Calculated properties

CdMg2O4Zn (No. 47)
functional: rVV10
unit cell volume: 87.94 Å³
number of atoms in the cell: 8

Cu2ZnSiTe2S2 (Fmm2)
functional: r2SCAN
unit cell volume: 705.0 Å³
number of formula units Z: 4
volume per atom: 22.03 Å³

AlGaIn2N3Sb (No. 6)
functional: HISS
cell volume (Z = 1): 131.8 Å³

Y5Pb3 (P63/mcm)
functional: revTPSS
cell volume (16 atoms): 461.9 Å³

Cu4O4V (No. 2)
functional: PBE+U
unit-cell volume (18 atoms): 230.0 Å³
volume per atom: 12.78 Å³

Ag2NiSn (No. 225)
functional: PET-OMat-S (machine-learned potential)
cell volume V: 277.3 Å³
number of formula units Z: 4
volume per atom: 17.33 Å³

NaTaF6 (R-3m)
functional: HSE06
volume of the conventional unit cell (hexagonal axes, 24 atoms): 404.8 Å³

LiH3N3C3O3Cl (R3m)
functional: MACE-MPA-0 (machine-learned potential)
cell volume V (hexagonal axes): 510.2 Å³
number of atoms in the cell: 42